Crystal  Symmetry  System  Method  Mean binding energy of the K [eV per atom]  Mean voltage for removing all the K [V]  Swelling with the K, against the emptied crystal [%]  Energy above rivals with all the K removed [meV per atom]
tetragonal K3W4O12  No. 123  element: K  DFT (r2SCAN)  2.72  2.72  7.8  45